| compound | symmetry | case | theory | result |
|---|---|---|---|---|
| NaPO3 | P-1 | F on O's site, site 2i at 0.13 0.73 0.51 | r2SCAN with HSE06 band edges | 300 K emission peak width (FWHM) for capture of a VBM hole by the -1 charge state 0.95 eV |
| C6H16In2N2Se5 | C2/c, no. 15 | - | r2SCAN+rVV10 | average Bader volume per N atom 12.2 Å^3; average Bader volume per H atom 5.6 Å^3; average Bader volume per In atom 20.7 Å^3; average Bader volume per C atom 7.8 Å^3; average Bader volume per Se atom 38.7 Å^3 |